{"formula": "lorandite (TlAsS2)", "case": "structure from r2SCAN with the rVV10 vdW correction", "xc": "PBEsol-1/2", "calculated E_g (direct) [eV]": 2.49, "experimental value": "band gap 1.8 eV (lorandite)"}
{"formula": "Ti3CdN2", "sg": "P6_3/mmc, No. 194", "case": "(10-10) surface", "xc": "DFT (r2SCAN)", "electron work function [eV]": 3.7}
{"formula": "AmNa3F8", "sg": "I4/mmm, No. 139", "xc": "DFT (r2SCAN)", "Bader volume averaged over Na sites [Å^3]": 8.0, "Bader volume averaged over Am sites [Å^3]": 13.7, "Bader volume averaged over F sites [Å^3]": 14.6}
{"formula": "bilayer with ZnPS3 on top of PtSeS", "xc": "r2SCAN+rVV10 with HSE06 band edges", "conduction-band edge of ZnPS3 above that of PtSeS [eV]": 1.24}